DFT results

Within r2SCAN, Hg$_3$F$_5$ (mercury fluoride) (I4/mmm, #139) is found to have a net magnetic moment of 0.00 μB per formula unit. Within LDA, BaMnNiAs$_2$ (barium manganese nickel arsenide) (F222, #22) (remark: another spin order may be lower) is found to have a magnetic moment per formula unit of 2.54 μB.